First-principles data

When Mg$_{14}$ZnVO$_{16}$ (P4/mmm) is calculated with r²SCAN+U, the conventional cell volume is 300.2 Å³ and the number of formula units Z is 1.
When BaMgSn (P4/nmm) is calculated with DFT (PBEsol), the cell volume (Z = 2) is 191.9 Å³ and the volume per atom is 31.99 Å³.
When Cs2PbHfSe4 (P2/m) is calculated with DFT (PBEsol), the cell volume (8 atoms) is 249.1 Å³.
When cubic boron nitride is calculated with r²SCAN+D3, the unit cell volume is 46.72 Å³ and the number of atoms in the cell is 8.
We ran r2SCAN meta-GGA on YTh$_3$ (Pm$\bar{3}$m) and found that its unit cell volume (4 atoms) is 129.3 Å³.
When epsilon-iron carbide is calculated with OFR2, the conventional cell volume (Z = 2) is 79.20 Å³ and the volume per atom is 9.900 Å³.
When KCu$_2$O$_2$ (Cmcm) is calculated with HSE06 hybrid DFT, the cell volume (20 atoms) is 290.6 Å³.
We ran DFT (PBEsol) on Nb$_2$TiC$_3$ (Immm) and found that its unit cell volume (Z = 2) is 127.9 Å³.
We ran DFT (PBEsol) on Mg2ScGe (P4/mmm) and found that its cell volume V is 76.17 Å³ and its number of formula units Z is 1.
We ran HSE06 hybrid DFT on K$_2$Pd$_3$Te$_4$ (P6$_2$22) and found that its unit cell volume is 836.2 Å³, its number of formula units Z is 3 and its volume per atom is 30.97 Å³.
We ran DFT (PBEsol) on Cd$_2$Zn$_3$S$_5$ (Cm) and found that its unit cell volume (20 atoms) is 424.3 Å³.
When Ni2H (Pnnm) is calculated with r2SCAN meta-GGA, the conventional cell volume (6 atoms) is 46.08 Å³.
When UCu$_2$P$_2$O$_{10}$ (C2/m) is calculated with PBEsol+U, the unit cell volume is 394.4 Å³ and the number of formula units Z is 2.
We ran r2SCAN meta-GGA on LiVN (P4/nmm) and found that its unit cell volume (6 atoms) is 58.08 Å³.
We ran r2SCAN meta-GGA on 8H perovskite NaBa$_4$Ru$_3$O$_{12}$ and found that its volume of the conventional unit cell is 561.6 Å³ and its number of formula units Z is 2.
We ran DFT (PBE) on CeFeCoGe$_2$ (I$\bar{4}$m2) and found that its unit cell volume is 167.1 Å³, its number of formula units Z is 2 and its volume per atom is 16.71 Å³.
When CdHg2In3Sb3Te3 (Cm) is calculated with r2SCAN meta-GGA, the volume of the unit cell is 848.9 Å³ and the number of atoms in the cell is 24.
We ran SevenNet-l3i5 (machine-learned potential) on NiCuAl$_2$ (P3m1) and found that its volume of the unit cell is 53.93 Å³ and its number of formula units Z is 1.
We ran HSE06 hybrid DFT on Cu4TiTe3S (Cm) and found that its unit cell volume (Z = 2) is 406.4 Å³.
When AgHF$_2$ (silver bifluoride) (R$\bar{3}$m) is calculated with DFT (PBEsol), the volume of the conventional unit cell (hexagonal axes, 12 atoms) is 165.8 Å³.
When CsCdI$_3$ (cesium cadmium triiodide) (P$\bar{1}$) is calculated with r²SCAN+rVV10, the unit cell volume is 830.2 Å³ and the number of atoms in the cell is 20.
When CdIn$_2$O$_4$ (cadmium indate) (P$\bar{4}$2m) is calculated with SevenNet-l3i5 (machine-learned potential), the unit cell volume (7 atoms) is 127.4 Å³.
We ran PET-OMAD-S (machine-learned potential) on Mg$_5$S$_3$Se$_2$ (I$\bar{4}$m2) and found that its cell volume V is 478.5 Å³ and its number of formula units Z is 2.
When Ta$_3$Mo$_2$CN$_4$ (P3m1) is calculated with r²SCAN+SOC, the unit-cell volume (Z = 1) is 105.8 Å³.